First-principles data

r²SCAN + SOC run on Zr₄MnIr₃ [I4/mmm] finished: magnetic anisotropy constant = 1.67 MJ/m³, magnetic anisotropy energy = 1.5 meV per magnetic atom, magnetic anisotropy field = 16 T, magnetic hardness parameter = 5.69, bound on the energy product = 13 kJ/m³, spin magnetisation = 0.25 T